Computed values

With r²SCAN, we obtain for Y5Si3H [P63/mcm, no. 193] an electrons per atom (filled shells, Y 4d) of 2.1, a band centre from the Fermi level (filled shells, Y 4d) of -2.25 eV, an electrons per atom (filled shells, Si 3p) of 3.2, a band centre from the Fermi level (filled shells, Si 3p) of -2.17 eV, an electrons per atom (filled shells, H 1s) of 1.2 and a band centre from the Fermi level (filled shells, H 1s) of -5.44 eV.
With r²SCAN, we obtain for RhMgCsF6 [Imma, no. 74] an electrons per atom (filled shells, Cs 5p) of 6.0, a band centre from the valence band top (filled shells, Cs 5p) of -6.76 eV, an electrons per atom (filled shells, Rh 4d) of 7.0, a band centre from the valence band top (filled shells, Rh 4d) of -1.93 eV, an electrons per atom (filled shells, F 2p) of 5.7 and a band centre from the valence band top (filled shells, F 2p) of -4.10 eV.
With r²SCAN+U, we obtain for SrCaVP2O8 [P-1, no. 2] an electrons per atom (filled shells, V 3d) of 3.5, a band centre from the valence band top (filled shells, V 3d) of -0.88 eV, an electrons per atom (filled shells, P 3p) of 1.0, a band centre from the valence band top (filled shells, P 3p) of -7.52 eV, an electrons per atom (filled shells, O 2p) of 5.1 and a band centre from the valence band top (filled shells, O 2p) of -5.25 eV.
Calculations on CeP5 [P21/m, no. 11] with r²SCAN yield an electrons per atom (filled shells, Ce 5d) of 1.9, a band centre from the valence band top (filled shells, Ce 5d) of -3.36 eV, an electrons per atom (filled shells, Ce 4f) of 1.2, a band centre from the valence band top (filled shells, Ce 4f) of -0.33 eV, an electrons per atom (filled shells, P 3p) of 3.4 and a band centre from the valence band top (filled shells, P 3p) of -4.16 eV.
Calculations on Ga3CoCa [C2/m, no. 12] with r²SCAN yield an electrons per atom (filled shells, Co 3d) of 8.0, a band centre from the Fermi level (filled shells, Co 3d) of -1.93 eV, an electrons per atom (filled shells, Ga 4s) of 1.2, a band centre from the Fermi level (filled shells, Ga 4s) of -6.63 eV, an electrons per atom (filled shells, Ga 4p) of 2.4 and a band centre from the Fermi level (filled shells, Ga 4p) of -3.41 eV.
With r²SCAN, we obtain for ZnIr4La2P3 [P-4m2, no. 115] an electrons per atom (filled shells, Zn 3d) of 9.9, a band centre from the Fermi level (filled shells, Zn 3d) of -7.85 eV, an electrons per atom (filled shells, P 3p) of 3.5 and a band centre from the Fermi level (filled shells, P 3p) of -5.31 eV.
With r²SCAN, we obtain for BaPdZn [P63/mmc] an electrons per atom (filled shells, Ba 5p) of 6.0, a band centre from the Fermi level (filled shells, Ba 5p) of -14.01 eV, an electrons per atom (filled shells, Pd 4d) of 9.7, a band centre from the Fermi level (filled shells, Pd 4d) of -2.93 eV, an electrons per atom (filled shells, Zn 3d) of 10 and a band centre from the Fermi level (filled shells, Zn 3d) of -7.52 eV.
With r²SCAN, we obtain for MgIrCuZn [Pmmm] an electrons per atom (filled shells, Ir 5d) of 8.7, a band centre from the Fermi level (filled shells, Ir 5d) of -2.48 eV, an electrons per atom (filled shells, Cu 3d) of 9.8, a band centre from the Fermi level (filled shells, Cu 3d) of -3.22 eV, an electrons per atom (filled shells, Zn 3d) of 10 and a band centre from the Fermi level (filled shells, Zn 3d) of -7.51 eV.
Calculations on K3BSe3 [C2/c, no. 15] with r²SCAN+rVV10 yield an electrons per atom (filled shells, K 3p) of 6.0, a band centre from the valence band top (filled shells, K 3p) of -13.49 eV, an electrons per atom (filled shells, B 2p) of 2.3, an electrons per atom (filled shells, Se 4p) of 4.8 and a band centre from the valence band top (filled shells, Se 4p) of -1.63 eV.
Calculations on Y3Al2Ge4 [C2/m] with r²SCAN yield an electrons per atom (filled shells, Y 4d) of 2.1, a band centre from the Fermi level (filled shells, Y 4d) of -2.82 eV, an electrons per atom (filled shells, Al 3p) of 2.0, a band centre from the Fermi level (filled shells, Al 3p) of -4.80 eV, an electrons per atom (filled shells, Ge 4s) of 1.3 and a band centre from the Fermi level (filled shells, Ge 4s) of -8.89 eV.
Calculations on InLa2CaN [P4/mmm, no. 123] with r²SCAN+rVV10 yield an electrons per atom (filled shells, La 5d) of 1.9, a band centre from the Fermi level (filled shells, La 5d) of -1.74 eV, an electrons per atom (filled shells, La 4f) of 0.2, a band centre from the Fermi level (filled shells, La 4f) of -1.74 eV, an electrons per atom (filled shells, In 5s) of 1.3 and a band centre from the Fermi level (filled shells, In 5s) of -4.98 eV.
With r²SCAN+U, we obtain for Sr2Fe2F10·H2O [Cmce, no. 64] an electrons per atom (filled shells, F 2p) of 5.7 and a band centre from the valence band top (filled shells, F 2p) of -2.08 eV.
With r²SCAN, we obtain for Mg7PtGe2 [P3m1] an electrons per atom (filled shells, Pt 5d) of 9.5, a band centre from the Fermi level (filled shells, Pt 5d) of -3.47 eV, an electrons per atom (filled shells, Ge 4s) of 1.7, a band centre from the Fermi level (filled shells, Ge 4s) of -8.57 eV, an electrons per atom (filled shells, Ge 4p) of 4.5 and a band centre from the Fermi level (filled shells, Ge 4p) of -2.40 eV.
Calculations on Ag3ScLa2 [P4/mmm, no. 123] with r²SCAN yield an electrons per atom (filled shells, Ag 4d) of 9.7 and a band centre from the Fermi level (filled shells, Ag 4d) of -5.13 eV.
Calculations on Rh2BaSb2 [P4/nmm, no. 129] with r²SCAN yield an electrons per atom (filled shells, Ba 5p) of 6.0, a band centre from the Fermi level (filled shells, Ba 5p) of -13.31 eV, an electrons per atom (filled shells, Rh 4d) of 8.6, a band centre from the Fermi level (filled shells, Rh 4d) of -2.34 eV, an electrons per atom (filled shells, Sb 5s) of 1.6 and a band centre from the Fermi level (filled shells, Sb 5s) of -9.83 eV.
Calculations on MnFe3Co4 [P4/mmm] with r²SCAN yield an electrons per atom (filled shells, Mn 3d) of 5.8, a band centre from the Fermi level (filled shells, Mn 3d) of -2.26 eV, an electrons per atom (filled shells, Fe 3d) of 6.6, a band centre from the Fermi level (filled shells, Fe 3d) of -3.25 eV, an electrons per atom (filled shells, Co 3d) of 7.8 and a band centre from the Fermi level (filled shells, Co 3d) of -2.51 eV.
With r²SCAN, we obtain for Ti3MnMg2S8 [R-3m, no. 166] an electrons per atom (filled shells, Mn 3d) of 5.3, a band centre from the Fermi level (filled shells, Mn 3d) of -3.38 eV, an electrons per atom (filled shells, Ti 3d) of 2.6, a band centre from the Fermi level (filled shells, Ti 3d) of -3.17 eV, an electrons per atom (filled shells, S 3p) of 5.0 and a band centre from the Fermi level (filled shells, S 3p) of -3.76 eV.
Calculations on C6H18I2N2 [P21/c, no. 14] with r²SCAN+rVV10 yield an electrons per atom (filled shells, I 5p) of 5.7 and a band centre from the valence band top (filled shells, I 5p) of -0.40 eV.
Calculations on PaK2I2Br4 [C2/m, no. 12] with r²SCAN+rVV10 yield an electrons per atom (filled shells, K 3p) of 6.0, a band centre from the valence band top (filled shells, K 3p) of -14.37 eV, an electrons per atom (filled shells, Pa 6d) of 2.3, an electrons per atom (filled shells, Pa 5f) of 1.8, a band centre from the valence band top (filled shells, Pa 5f) of -1.19 eV and an electrons per atom (filled shells, I 5p) of 5.3.
Calculations on Mo6Ti [R-3m, no. 166] with r²SCAN yield an electrons per atom (filled shells, Ti 3d) of 2.8, a band centre from the Fermi level (filled shells, Ti 3d) of -1.80 eV, an electrons per atom (filled shells, Mo 4d) of 5.2 and a band centre from the Fermi level (filled shells, Mo 4d) of -2.59 eV.
With r²SCAN, we obtain for germanium oxide [I-42d, no. 122] an electrons per atom (filled shells, Ge 4s) of 0.5, a band centre from the valence band top (filled shells, Ge 4s) of -6.94 eV, an electrons per atom (filled shells, Ge 4p) of 0.9, a band centre from the valence band top (filled shells, Ge 4p) of -3.47 eV, an electrons per atom (filled shells, O 2p) of 5.0 and a band centre from the valence band top (filled shells, O 2p) of -1.67 eV.
With r²SCAN+rVV10, we obtain for PdBaH2Cl8 [P-1, no. 2] an electrons per atom (filled shells, Cl 3p) of 5.4 and a band centre from the valence band top (filled shells, Cl 3p) of -1.93 eV.
With r²SCAN+rVV10, we obtain for Sr3S5H4 [P-3m1, no. 164] an electrons per atom (filled shells, H 1s) of 0.6, a band centre from the valence band top (filled shells, H 1s) of -5.97 eV, an electrons per atom (filled shells, S 3p) of 5.1 and a band centre from the valence band top (filled shells, S 3p) of -1.40 eV.
Calculations on ferrotapiolite (ferrous tantalate) with r²SCAN+U yield an electrons per atom (filled shells, Fe 3d) of 6.1, a band centre from the valence band top (filled shells, Fe 3d) of -3.31 eV, an electrons per atom (filled shells, Ta 5d) of 2.3, a band centre from the valence band top (filled shells, Ta 5d) of -5.37 eV, an electrons per atom (filled shells, O 2p) of 5.0 and a band centre from the valence band top (filled shells, O 2p) of -4.03 eV.